orthorhombic Ce2 Ge3 In3 (#47) by r2SCAN → computed electronic band gap 0.00 eV